Computed values

According to r2SCAN+rVV10, ordered Sn$_{0.375}$Ge$_{0.5}$Si$_{0.125}$ (C2) has a volume per atom of 26 Å³ per atom.

At the r2SCAN+rVV10 level, Y$_{2}$Si$_{2}$O$_{7}$(110) with a TaP(103) overlayer shows a shortest interatomic distance across the interface of 1.77 Å and a potential step due to the interface dipole of 1.53 eV.

At the r2SCAN+U level, perovskite MnVO3 (Pnma) shows a calculated E$_{P}$ at the smallest direct gap of 0.08 eV, a calculated absorption onset offset E$_{onset}$ − E$_{g}$ of 0.10 eV, a birefringence at 589 nm of 0.762 and a 589 nm refractive index of 3.17.

At the r2SCAN+rVV10 level, Cu4AuPO4 (P-1) shows an E$_{form}$ of -1.1 eV atom⁻¹.

According to r2SCAN shifted to the HSE06 gap, ordered Na$_{1.5}$Li$_{0.5}$HfSe$_{3}$ (C2/m) has a refractive index n (λ → ∞) of 2.54, a clamped-ion dielectric permittivity ε(∞) of 6.48, a 589 nm refractive index of 2.82, a long-wavelength refractive-index anisotropy of 0.188, a birefringence at 589 nm of 0.316 and a photon energy at which the direct absorption coefficient reaches 1 μm⁻¹ of 2.84 eV.

According to HSE06, ordered Ba$_{0.5}$Ca$_{0.5}$Zr$_{0.5}$Ti$_{0.5}$O$_{3}$ (P4mm) (on the lattice of BaPbZrTiO6) has a calculated smallest direct gap of 3.556 eV.

At the r2SCAN level, the (10-10) surface of ScZrIn (P63/mmc) (ending in ScIn over 2 Zr) shows a half the trace of the surface stress tensor (tensile positive) of 2.6 N/m.

At the r2SCAN level, ScAl2CON (R-3m) shows a κ$_{L}$ along a at 300 K (BTE, r2SCAN) of 32.46 W/(m·K), a b-axis κ$_{l}$ at T = 300 K obtained by solving the BTE with the r²SCAN functional of 32.46 W/(m·K), a c-axis κ$_{lat}$ at 300 K from first-principles Boltzmann transport (r²SCAN) of 21.40 W/(m·K), a thermal-conductivity-weighted median phonon mean free path at 300 K from r2SCAN BTE calculations of 96.2 nm, an average lattice thermal conductivity κ$_{L}$ at 300 K without isotope scattering (Boltzmann transport equation, r2SCAN) of 28.79 W/(m·K) and a relative weight of four-phonon processes in the scattering of heat-conducting phonons at 300 K (r2SCAN Boltzmann transport) of 3.8 %.

At the HSE06 level, Cd$_{2}$ZnS$_{2}$Te (I$\bar{4}$m2) shows a calculated band-gap energy of 1.5 eV.

At the r2SCAN level, the complex formed by lanthanum substituting for hafnium and yttrium substituting for zirconium ($\mathrm{La_{Hf}}$–$\mathrm{Y_{Zr}}$) in ordered Hf$_{0.5}$Zr$_{0.5}$O$_{2}$ (Pc) (an ordered alloy) shows a (0/2-) thermodynamic transition level above the valence band edge of 0.26 eV.

According to r2SCAN+U, Zn$_{3}$Fe$_{2}$(SeO$_{3}$)$_{6}$ (P2$_{1}$/c) has a paramagnetic Curie–Weiss temperature of -75 K.

According to r2SCAN+rVV10, SrAu$_{2}$As$_{4}$ (Fddd) has a g(E$_{F}$) of 0.025 per eV per atom.

According to r2SCAN+rVV10, Tl$_{2}$ZrBr$_{2}$Cl$_{4}$ (C2/m) has a volume per atom of 29 Å³ per atom.

According to r2SCAN+rVV10, CsH$_{3}$PO$_{3}$F (P2$_{1}$/c) (remark: without LO-TO splitting) has a highest optical phonon frequency at Γ of 2812 1/cm.

According to r2SCAN, YCuAuIn (F$\bar{4}$3m) has an intensity reflection coefficient at 450 nm of 49 %, an intensity reflection coefficient at 550 nm of 66 %, an intensity reflection coefficient at 633 nm of 69 % and an intensity reflection coefficient at 650 nm of 67 %.

According to r2SCAN+rVV10, Sr2GeAsP (P21/m) has a ⟨ε$_{2}$^inter⟩ (800–2500 nm) of 11.

According to r2SCAN+U, Ni$_{3}$Pt$_{3}$Rh$_{4}$Ir$_{2}$O$_{18}$ (Pbam) has a calculated band-gap energy of 0.0 eV.

According to HSE06, α-K$_{2}$Hg$_{3}$Sn$_{2}$S$_{8}$ has a calculated band-gap energy of 2.1 eV. When it is measured, the band gap is 2.39 eV (α, orthorhombic).

At the HSE06 level, TmCuW2O8 (P2/c) (remark: 4f levels left out) shows a calculated smallest direct gap of 2.26 eV, a calculated E$_{g}$ (with SOC) of 2.03 eV and a calculated minimum direct band gap with spin-orbit coupling of 2.20 eV.

At the r2SCAN shifted to the HSE06 gap level, Ca$_{2}$IrH$_{5}$ (I4mm) shows a refractive index n (λ → ∞) of 2.38, a clamped-ion dielectric permittivity ε(∞) of 5.66, a 589 nm refractive index of 2.63, a long-wavelength refractive-index anisotropy of 0.355, a birefringence at 589 nm of 0.232 and a photon energy at which the direct absorption coefficient reaches 1 μm⁻¹ of 1.60 eV.

At the r2SCAN level, K$_{2}$Pt(H$_{2}$O$_{2}$)(CN)$_{4}$ (C2/c) shows a ΔE(VB1–VB2) of 1.69 eV.

According to r2SCAN, NiPt (Cmcm) has a magnitude of the spin contribution to the nickel magnetic moment in the presence of SOC of 1.00 μ_B, a magnitude of the spin contribution to the platinum magnetic moment in the presence of SOC of 0.36 μ_B and a total spin mag. moment incl. SO coupling of 1.29 μB per formula unit.

At the r2SCAN level, Sc$_{3}$HfN$_{4}$ (Cmmm) shows a stiffness matrix element C$_{11}$ of 465 GPa, a stiffness matrix element C$_{12}$ of 112 GPa, a stiffness matrix element C$_{13}$ of 107 GPa, a stiffness matrix element C$_{22}$ of 472 GPa, a stiffness matrix element C$_{23}$ of 111 GPa and a stiffness matrix element C$_{33}$ of 473 GPa.

At the r2SCAN level, Pa$_{2}$PoO$_{7}$ (R$\bar{3}$m) shows a volume per atom of 14 Å³ per atom.

According to r2SCAN with HSE06 band edges, a vacant phosphorus site ($\mathrm{Va_{P}}$) in Ca$_{4}$AsPO (I4mm) (remark: further charges may be stable) has a ZPL (h⁺ capture at q = +1) of 1.02 eV, a lattice reorganization energy λ (h⁺ capture, initial q = +1) of 0.51 eV, a mean phonon energy ħω for hole capture at q = +1 of 30 meV, a lower bound on the Huang–Rhys factor S for hole capture in charge state +1 of 17.3, a classical energy barrier for hole capture by multiphonon emission at charge +1 of 0.13 eV and a luminescence band maximum for radiative capture of a hole by the defect with charge +1 of 0.51 eV.

At the r2SCAN level, Nb6O (C2/m) shows a stiffness matrix element C$_{46}$ of 14.1 GPa.

According to r2SCAN, SiTe$_{2}$ (I$\bar{4}$2d) has a softest optical mode frequency at q = 0 (negative if unstable) of 46.84 1/cm, an isotropic average of the lattice thermal conductivity tensor at 300 K of 3.065 W/(m·K), a basal-plane (⊥ c) lattice thermal conductivity at T = 300 K of 2.816 W/(m·K), a lattice contribution to the c-axis thermal conductivity at 300 K of 3.564 W/(m·K) and an average κ$_{L}$ at 300 K (isotopically pure) of 3.172 W/(m·K).

According to r2SCAN, Ti$_{4}$WAu$_{3}$ (P4/mmm) has a real permittivity ε′ at 633 nm of 1.5 and an imaginary part of the dielectric function at 633 nm of 23.

At the HSE06 level, Cs substituting for Rb (7-fold site) in Rb2LiAsO4 (P21) (1 in 8) shows a substitutional energy of 0.1 eV.

At the r2SCAN level, PbHgSe$_{2}$ (I$\bar{4}$2d) shows an electron effective mass of 0.49 mₑ.

According to r2SCAN, Y$_{3}$Mg$_{3}$IrPdCu (P$\bar{6}$) has a bare Drude plasma energy of 3.23 eV, an unscreened plasma energy (minimum over polarisation directions) of 2.58 eV, a −ε′/ε″ (633 nm) of 0.37, a solar absorptance of an opaque sample of 36 %, a daylight transmittance of a 10 nm film of 29 % and a ⟨ε$_{2}$^inter⟩ (800–2500 nm) of 43.

According to r2SCAN, Sc5TiZn6 (Cmmm) has a B$_{0}$ of 85 GPa.